First-principles data

| Compound | Space group | System | measured | Method | Remark | Result |
|---|---|---|---|---|---|---|
| Pd2AlPb | P21/c | - | - | PET-MAD-S 1.6 (machine-learned potential) | - | lowest q = 0 optical phonon frequency ν_opt (minus sign if imaginary) 50.04 cm⁻¹ |
| FeCu2SiS4 | I-42m, #121 | - | - | r²SCAN | not the ground state | lowest q = 0 optical phonon frequency ν_opt (minus sign if imaginary) 90.49 cm⁻¹ |
| AgF2 | P21/c, #14 | +1% equibiaxial strain in (001) | - | HSE | - | lowest q = 0 optical phonon frequency ν_opt (minus sign if imaginary) -391.0 cm⁻¹ |
| alpha-V2O5 | - | +4.5% strain along the [010] axis, no transverse cell relaxation | - | r²SCAN | - | lowest q = 0 optical phonon frequency ν_opt (minus sign if imaginary) 73.06 cm⁻¹ |
| Zn2In | R-3m, #166 | - | - | GGA-PBEsol | - | lowest q = 0 optical phonon frequency ν_opt (minus sign if imaginary) 113.6 cm⁻¹ |
| CdCu2GeS2Se2 | Fmm2, #42 | -3.6% equibiaxial strain in (001) | - | GGA-PBEsol | - | lowest q = 0 optical phonon frequency ν_opt (minus sign if imaginary) 48.34 cm⁻¹ |
| Sn3NbS8 | P-3m1, #164 | at p = 2 GPa | - | r2SCAN+D3(BJ) | - | lowest q = 0 optical phonon frequency ν_opt (minus sign if imaginary) -65.11 cm⁻¹ |
| CdZn2SSe2 | Cm | +2% uniaxial strain along [100] | - | r²SCAN | - | lowest q = 0 optical phonon frequency ν_opt (minus sign if imaginary) 54.57 cm⁻¹; ⟨ε∞⟩ 6.182; n_avg (long-wavelength limit, mean over directions) 2.486 |
| ScSbS3 | R3c, #161 | - | - | GGA-PBEsol | - | lowest q = 0 optical phonon frequency ν_opt (minus sign if imaginary) 54.57 cm⁻¹; ⟨ε∞⟩ 11.63; n_avg (long-wavelength limit, mean over directions) 3.410 |
| GaIn2AsSb2 | P-4m2, #115 | at p = 2 GPa | - | PET-MAD-S 1.6 (machine-learned potential) | - | lowest q = 0 optical phonon frequency ν_opt (minus sign if imaginary) 33.37 cm⁻¹ |
| In3Sc6CdMg2 | C2/m, #12 | - | - | PET-MAD-S 1.6 (machine-learned potential) | - | lowest q = 0 optical phonon frequency ν_opt (minus sign if imaginary) 49.73 cm⁻¹ |
| MgCdZnS3 | Cm | - | - | r²SCAN | - | lowest q = 0 optical phonon frequency ν_opt (minus sign if imaginary) 66.25 cm⁻¹; average lattice thermal conductivity at 300 K 9.689 W/m·K; isotropic average of the lattice thermal conductivity tensor at 300 K in the absence of isotopic disorder 9.955 W/m·K |
| Zn2As3Br | C2/c, #15 | - | - | r2SCAN+D3(BJ)-ATM | - | lowest q = 0 optical phonon frequency ν_opt (minus sign if imaginary) 52.46 cm⁻¹; ⟨ε∞⟩ 9.159; n_avg (long-wavelength limit, mean over directions) 3.026 |
| PtSr2O4 | Cmmm, #65 | - | - | GGA-PBEsol | - | lowest q = 0 optical phonon frequency ν_opt (minus sign if imaginary) 84.98 cm⁻¹ |
| SeO2 | Pmc21, #26 | uniaxial [010] strain of +1% | - | HSE06+D3 | - | lowest q = 0 optical phonon frequency ν_opt (minus sign if imaginary) 34.51 cm⁻¹ |
| Mo2NbSiC4 | P3m1, #156 | - | - | r²SCAN | - | lowest q = 0 optical phonon frequency ν_opt (minus sign if imaginary) 108.5 cm⁻¹ |
| MgSe | P42/mnm, #136 | +0.8% equibiaxial strain in (100) | unstrained MgSe (phase not stated): refractive index 2.42 (at 589 nm); unstrained MgSe (rock-salt, Fm-3m): electronic permittivity 5.95 | r²SCAN | - | lowest q = 0 optical phonon frequency ν_opt (minus sign if imaginary) 28.57 cm⁻¹; ⟨ε∞⟩ 4.085; n_avg (long-wavelength limit, mean over directions) 2.021 |
| InGaPBi | P3m1 | - | - | WC | - | lowest q = 0 optical phonon frequency ν_opt (minus sign if imaginary) 33.31 cm⁻¹ |
| Mg2CdSTe2 | C222, #21 | - | - | vdW-DF | - | lowest q = 0 optical phonon frequency ν_opt (minus sign if imaginary) 37.15 cm⁻¹ |
| ordered Ga0.75In0.25As0.5Sb0.5 | Pmm2, #25 | - | - | LDA | - | lowest q = 0 optical phonon frequency ν_opt (minus sign if imaginary) 41.41 cm⁻¹ |
| ordered Sc0.25Ga0.25Al0.5N | P3m1, #156 | - | - | r²SCAN | - | lowest q = 0 optical phonon frequency ν_opt (minus sign if imaginary) 115.0 cm⁻¹; average lattice thermal conductivity at 300 K 73.18 W/m·K; lattice thermal conductivity perpendicular to the c axis at 300 K 93.40 W/m·K; lattice thermal conductivity κL along c at 300 K 32.73 W/m·K; isotropic average of the lattice thermal conductivity tensor at 300 K in the absence of isotopic disorder 74.85 W/m·K |
| CoAsS | Pmn21, #31 | +3.6% [010]/[001] shear strain | - | LDA | - | lowest q = 0 optical phonon frequency ν_opt (minus sign if imaginary) 161.5 cm⁻¹ |
| ordered Mg0.75Zn0.25O | P3m1, #156 | +0.75% equibiaxial strain in (0001) | - | GGA-PBEsol | - | lowest q = 0 optical phonon frequency ν_opt (minus sign if imaginary) 91.43 cm⁻¹; average lattice thermal conductivity at 300 K 36.88 W/m·K; lattice thermal conductivity perpendicular to the c axis at 300 K 45.62 W/m·K; lattice thermal conductivity κL along c at 300 K 19.42 W/m·K; isotropic average of the lattice thermal conductivity tensor at 300 K in the absence of isotopic disorder 39.87 W/m·K |
| NiCo2Fe4Mn | I4/mmm, #139 | - | - | MACE-MPA-0 (machine-learned potential) | - | lowest q = 0 optical phonon frequency ν_opt (minus sign if imaginary) 79.75 cm⁻¹ |